Simulation summary

tetragonal Co7Pb (I4/mmm, No. 139) | MACE-MPA-0 (machine-learned potential) | unit cell volume: 200.4 Å³ | number of atoms in the cell: 16
orthorhombic KNaPtTe (Pmmn, No. 59) | r2SCAN | volume of the unit cell (Z = 4): 453.0 Å³ | volume per atom: 28.31 Å³
MnCo7 (P4/mmm) | PET-OMat-S (machine-learned potential) | unit cell volume (8 atoms): 88.43 Å³
rhombohedral Pb4P3 (R-3m, No. 166) | r2SCAN+rVV10 | unit-cell volume (hexagonal axes, 21 atoms): 549.1 Å³
ZrTiSi4 (Amm2) | LDA | cell volume V: 178.9 Å³ | number of formula units Z: 2 | volume per atom: 14.91 Å³
orthorhombic CoSBr (Pmmn, No. 59) | optB88-vdW | cell volume V: 120.6 Å³ | number of atoms in the cell: 6
trigonal CuNb2Te4 (P3m1, No. 156) | r2SCAN+rVV10 | unit cell volume: 174.4 Å³ | number of atoms in the cell: 7
LiScO2 (P41212) | MACE-MPA-0 (machine-learned potential) | unit cell volume (Z = 4): 213.1 Å³